formula & space group & case & functional & remark & result \\
\hline
Sc2NiAl4Si2 & I4/mmm & (001) surface, 9.3 Å film & r2SCAN meta-GGA & - & specific surface energy 1.27 J/m^2 \\
rhombohedral bismuth selenide & - & fluorine-on-selenium substitution, 6c site (0, 0, 0.21), most favorable growth conditions for this defect & r2SCAN+rVV10 with HSE06 band edges & further charges may be stable & defect formation energy with E$_F$ halfway between the VBM and CBM 0.51 eV \\
NaCaInF6 & P3 & - & DFT (PBEsol) & doubtful & reciprocal of the direction-averaged inverse hole effective mass 5.731 m₀ \\
calcium manganese cobalt carbide (CaMnCoC$_2$) & I$\bar{4}$m2 & - & r2SCAN meta-GGA & metallic, and in good metals electrons carry most of the heat & bulk modulus divided by modulus of rigidity 1.89; P-wave velocity V$_P$ 6.42 km s⁻¹; shear sound velocity 3.58 km s⁻¹; v$_m$ 3.98 km s⁻¹; characteristic Debye temperature Θ 519 K; minimum phonon thermal conductivity 1.4 W m-1 K-1 \\
BaMg2Al2N4 & Cm & - & r2SCAN meta-GGA & signs depend on the cell's orientation & electrooptic constant r$_{13}$ 0.48 pm/V; electrooptic constant r$_{51}$ 0.40 pm/V; electrooptic constant r$_{23}$ 0.22 pm/V; electrooptic constant r$_{42}$ 0.11 pm/V \\
zirconium nickel arsenide (Zr$_2$NiAs) & P2$_1$/m & - & r2SCAN meta-GGA & - & C46 9.5 GPa \\
Ag$_4$Al$_5$ intermetallic & I4/mmm & - & DFT (PBEsol) & - & DOS near E$_F$ (about ±0.2 eV) 0.352 states/eV per atom \\
Cm$_5$O$_4$(SeO$_3$)$_2$Cl$_3$ & C2/m & - & r2SCAN meta-GGA & - & energy above the convex hull 3 meV/atom; cohesion energy 5.48 eV atom⁻¹; ρ 7.90 g/cm³; net magnetic moment 0.00 μB per formula unit; formation enthalpy with spin-orbit coupling -2.646 eV atom⁻¹ \\
magnesium zinc selenide (MgZnSe$_2$) & Cm & electron carriers & r2SCAN+SOC & - & maximum S²σ/τ at 300 K 1.7 ×10¹⁰ W/(m K² s); maximum S²σ/τ at 600 K 4.7 ×10¹⁰ W/(m K² s); maximum S²σ/τ at 900 K 8.3 ×10¹⁰ W/(m K² s) \\
TaNbW$_2$Co$_8$ intermetallic & P3m1 & - & HSE06 hybrid DFT & - & cell volume per atom 11.9 Å³ per atom \\
hexagonal La2O3 & P-3m1 & Ge on La's site next to interstitial O & r2SCAN meta-GGA & - & metastable donor level (+/0) above E$_v$ 1.26 eV; metastable acceptor ionization energy (0/-) 0.61 eV; metastable double acceptor level (-/2-) above E$_v$ 3.85 eV \\
trigonal SrErNpO6 & P-31c & - & r2SCAN meta-GGA & 4f levels left out & energy above the convex hull 96 meV/atom; ρ 6.77 g/cm³ \\
La$_2$Pd$_3$Zn$_6$ intermetallic & P$\bar{6}$2m & (10$\bar{1}$0) face, 6.6 Å thick & HSE06 hybrid DFT & doubtful: it includes the strain energy of another functional's geometry & specific surface energy 1.08 J/m^2 \\
zinc gallate (ZnGa$_2$O$_4$) & Imma & - & r2SCAN meta-GGA & - & per-atom electron population of the occupied Zn(3d) states 9.9; VBM-referenced center of mass of the occupied Zn 3d partial DOS -4.22 eV; per-atom electron population of the occupied Ga(4s) states 0.5; VBM-referenced center of mass of the occupied Ga 4s partial DOS -6.32 eV; per-atom electron population of the occupied Ga(4p) states 0.7; VBM-referenced center of mass of the occupied Ga 4p partial DOS -4.27 eV \\
sodium gallium iodide (Na$_3$GaI$_4$) & I4/mmm & -1.5% [110] uniaxial strain & r2SCAN meta-GGA & - & calculated E$_g$ (direct) 2.274 eV \\
scandium titanium nitride (Sc$_2$Ti$_3$N$_4$) & P$\bar{3}$m1 & under biaxial strain of +2% in the (0001) plane & LDA (VWN) & - & DOS near E$_F$ (about ±0.2 eV) 0.492 states/eV per atom \\
ZnCuAgSiTe$_4$ & I$\bar{4}$ & hydrogen interstitial, under the most favorable growth conditions for the defect & r2SCAN+rVV10 with HSE06 band edges & - & defect formation energy with E$_F$ halfway between the VBM and CBM 1.50 eV \\
amorphous Hf47Si31Sr16Al6 oxide & - & - & r2SCAN+rVV10 & a learned potential made the glass & mass density 5.903 g/cm³; Young's modulus 95.577 GPa; mean number of nearest neighbours around a cation 5.561; mean bond distance 2.087 Å; formation energy relative to the pure elements -3.416 eV atom⁻¹ \\
TiAl3-type Pt$_3$V & - & under biaxial strain of +1% in the (100) plane & r2SCAN meta-GGA & - & softest optical mode frequency at q = 0 (negative if unstable) 104.6 cm-1 \\
BiCuOSe & P4/nmm & interstitial H, in the growth that favours it most & r2SCAN with HSE06 band edges & further charges may be stable & defect formation energy with E$_F$ halfway between the VBM and CBM 1.52 eV \\
PbSiGe$_2$ & Amm2 & -1.6% [100] uniaxial strain & PET-OMat-S (machine-learned potential) & - & elastic strain energy 1.378 meV/atom; stress along the uniaxial loading direction (positive for tension) -0.999 GPa \\
SnEuSbO$_6$ & P312 & - & r2SCAN shifted to the HSE06 gap & - & photon energy at which the direct absorption coefficient reaches 1 μm⁻¹ 3.37 eV; calculated absorption onset relative to the band gap 0.07 eV; photon energy at which the direct absorption coefficient reaches 10 μm⁻¹ 3.42 eV; direct optical absorption coefficient α at λ = 589 nm 0.00 per μm; ideal solar cell efficiency η (thickness L = 0.5 μm, direct absorption) 1.9 % \\
(001)-oriented Ga$_4$SiO$_8$ surface & C2/m & 22.6 Å thick & BEEF-vdW & doubtful: it includes the strain energy of another functional's geometry & specific surface energy 1.33 J/m^2 \\
cesium rubidium neptunium oxide (Cs$_2$Rb$_3$NpO$_6$) & C2/m & - & r2SCAN shifted to the HSE06 gap & - & static refractive index n(0) 1.81; high-frequency dielectric constant 3.26; real refractive index (589 nm) 1.85; zero-frequency electronic birefringence Δn(0) 0.008; Δn(589 nm) 0.009; Abbe number V$_d$ 25 \\
samarium iridium boride (SmIr$_4$B$_4$) & P4$_2$/n & iridium-193 Mössbauer spectra & r2SCAN meta-GGA & - & Ir Mössbauer isomer shift with respect to iridium metal 0.10 mm/s \\
titanium vanadium carbide (TiVC) & R$\bar{3}$m & - & SevenNet-0 (machine-learned potential) & - & softest optical mode frequency at q = 0 (negative if unstable) 80.44 cm-1 \\
barium strontium oxide (Ba$_4$SrO$_5$) & I4/m & - & rigid-ion Morse (force field) & - & cell volume per atom 20.0 Å³ per atom \\
lithium niobium vanadium selenide (Li$_2$NbVSe$_4$) & P$\bar{6}$m2 & sodium-on-lithium substitution, substitution level 1/8 & r2SCAN meta-GGA & - & calculated widest DOS gap near the Fermi level E$_F$ 0.261 eV; calculated energy gap between occupied and unoccupied states 0.261 eV \\
stannite InZn$_2$CuS$_4$ & I$\bar{4}$2m & - & r2SCAN+rVV10 & - & calculated Kane energy at the minimum direct band gap 3.46 eV \\
YGaSn intermetallic & I4$_1$md & - & r2SCAN meta-GGA & - & ρ 6.34 g/cm³ \\
Zr3Cu4Si2 & P-62m & - & r2SCAN meta-GGA & doubtful & e-ph resistivity at 300 K (I ∥ ab) 81.90 micro-ohm cm; phonon contribution to the c-axis resistivity at 300 K 66.56 micro-ohm cm; electron-phonon coupling constant λ 0.321; 300 K electron mean free path 4.840 nm \\
TaSe2S & Cmcm & - & r2SCAN+rVV10 & - & CIELAB lightness L* 61; colour parameter a* 2; yellowness (b*) -5; C* value in CIELAB color space 5 \\